Simulation summary

r2SCAN meta-GGA predicts that CaSnAs [P4/nmm] has a r2SCAN square-wire resistivity ρ (w = 8 nm, T = 300 K) of 48.9 μΩ cm.
r2SCAN meta-GGA predicts that SrZnSbH [P4/nmm] has a calculated density of 5.33 g/cm^3, an energy relative to competing phases of 94 meV per atom, an E$_{coh}$ per atom of 2.69 eV/atom and a total density of states (TDOS) at E$_F$ of 0.02 per eV per atom.
vdW-DF3-opt2 gives PtSnS [R3] an E$_f$ of -0.62 eV/atom.
r2SCAN meta-GGA predicts that Zr$_3$Rh$_5$ [Cmcm] has a total magnetic moment per atom of 0.00 Bohr magnetons per atom.
PET-OMat-S (machine-learned potential) predicts that TiWAlC [P6$_3$mc] has a G$_{VRH}$ of 112.7 GPa, an E$_{VRH}$ of 277.9 GPa, a second-order elastic constant C$_{11}$ of 307.3 GPa, a second-order elastic constant C$_{12}$ of 105.4 GPa, a second-order elastic constant C$_{13}$ of 100.3 GPa and a second-order elastic constant C$_{33}$ of 330.9 GPa.
WC gives fluorite-type AuGa$_2$ (at 2.5 GPa) (remark: without LO-TO splitting) a highest Γ-point phonon frequency of 161 1/cm.
PBEsol ΔSCF predicts that LaLuO2F2 [P2/c] has a depth of the Ce³⁺ 5d level below the conduction band minimum of 0.37 eV.
DFT (PBEsol) predicts that D022 vanadium trialuminide has a lattice parameter a of 3.739 Å, a c lattice constant of 8.249 Å, a calculated density of 3.797 g/cm^3, a mean NN distance of 2.644 Å and an average distance from V to its 12 nearest neighbors of 2.737 Å. In the lab, it shows a = 3.78, c = 8.33 Å (D0_22).
r²SCAN+rVV10 gives PtZnSn [Pnma] an E$_f$ of -0.43 eV/atom.
DFT (PBEsol) gives Sr$_2$YbTl$_2$H$_2$ [I4/mmm] an electrical resistivity due to phonon scattering at room temperature along the least resistive direction of 18.60 μΩ cm, a resistivity anisotropy ρ$_{max}$/ρ$_{min}$ of 4.30, a phonon contribution to the electrical resistivity at 77 K (Ziman formula) of 5.83 μΩ cm and a phonon-limited TCR at room temperature of 0.34 % per K.
HSE06 hybrid DFT predicts that RbSnCl3 [Pnma] has a calculated direct band gap of 4.12 eV.
the Bethe-Salpeter equation (on r²SCAN's bands) gives L-Mg$_2$NF (gap: HSE06) a BSE binding energy of the lowest singlet exciton of 0.368 eV, a splitting between the lowest singlet and the lowest bright exciton of 0.000 meV, a total oscillator strength of the first bright excitonic transition of 0.66 per nm³, a f$_{osc}$ (first bright exciton, optimal polarization) of 2.0 per nm³ and a singlet–triplet energy gap ΔE$_{ST}$ of 50.7 meV.